Compound  Symmetry  Functional  Result
K2Cr2PuS6  C2/m  r2SCAN meta-GGA  effective density of valence states at 300 K 2.8e+20 per cm³; distance to the next valence band of its spin 0.14 eV; distance to the valence top of the other spin 0.67 eV
Hf6Rh7Al16  Fm-3m  r2SCAN meta-GGA  states at the Fermi level per eV per atom of its element (Hf 5d) 1.23; states at the Fermi level per eV per atom of its element (Rh 4d) 0.39; states at the Fermi level per eV per atom of its element (Al 3p) 0.28